orthorhombic BaNb₂O₆ (C222₁), (011) slab by DFT-r2SCAN (remark: from the mean of two faces 0.9 eV apart; about 1.0 eV less on a face of like energy) → surface electron affinity χ from a semilocal functional 3.34 eV, surface semilocal ionization energy 6.92 eV
La₃Sn₇/InAlAs₂ (001) stack by r2SCAN with HSE06 band edges (remark: this method failed its lab check) → electron barrier height 0.19 eV, hole barrier height 1.17 eV
Tl₂Pt₂O₇ pyrochlore by DFT-r2SCAN → volume per atom 12.0 A^3/atom
Sr₃Cu₂Sb₄ (C2/m) by r2SCAN+rVV10 → elastic tensor component C44 15.9 GPa, elastic tensor component C55 29.6 GPa, elastic tensor component C66 16.6 GPa, elastic tensor component C15 -1.4 GPa, elastic tensor component C25 -14.9 GPa, elastic tensor component C35 -7.5 GPa
Cs₂SrAs₂O₆ (R-3m) by DFT-r2SCAN → E_hull 22 meV atom⁻¹, cohesive energy Ec 4.37 eV atom⁻¹, calculated density 4.59 g/cc
BaLaPd₂Zn₂ (P-3m1) by DFT-r2SCAN → Re εr at 633 nm wavelength -8.1, imaginary permittivity ε″ at 633 nm 11
Ta₅W₄Mo (P4/mmm) by DFT-r2SCAN → main component Vzz of the EFG tensor at Mo -0.39 ×10²¹ V/m², asymmetry parameter of the electric field gradient at Mo 0.00, Mo quadrupolar coupling constant CQ (absolute value) 0.207 MHz, highest pure quadrupole resonance frequency of molybdenum 0.062 MHz
NaCl-type AmP by DFT-r2SCAN → intensity reflection coefficient at 450 nm 28 %, intensity reflection coefficient at 550 nm 28 %, intensity reflection coefficient at 633 nm 36 %, intensity reflection coefficient at 650 nm 37 %